{"compound": "CsZnP", "space_group": "P4/nmm", "method": "r2SCAN+rVV10", "volume of the conventional unit cell (Z = 2) [Å³]": 154.7, "volume per atom [Å³]": 25.79}
{"compound": "Sn4Se7S", "space_group": "R3m", "method": "LDA", "cell volume V (hexagonal axes) [Å³]": 899.3, "number of atoms in the cell": 36}
{"compound": "wurtzite magnesium selenide", "method": "MACE-MPA-0 (machine-learned potential)", "volume of the conventional unit cell [Å³]": 108.5, "number of atoms in the cell": 4}
{"compound": "Cu2PbO3", "space_group": "Cmmm", "method": "r2SCAN-L", "unit-cell volume [Å³]": 166.1, "number of atoms in the cell": 12}
{"compound": "V3Te", "space_group": "Pm-3n", "method": "r2SCAN", "volume of the conventional unit cell [Å³]": 118.0, "number of formula units Z": 2}
{"compound": "AuSc15Ge8Se32", "space_group": "C2/m", "method": "r2SCAN+rVV10", "unit-cell volume (112 atoms) [Å³]": 2827, "volume per atom [Å³]": 25.24}
{"compound": "VZrN2", "space_group": "P-6", "method": "r2SCAN", "unit cell volume [Å³]": 133.6, "number of atoms in the cell": 12}
{"compound": "Ga4NbZr", "space_group": "F-43m", "method": "PET-MAD-S 1.6 (machine-learned potential)", "volume of the unit cell [Å³]": 385.1, "number of formula units Z": 4, "volume per atom [Å³]": 16.05}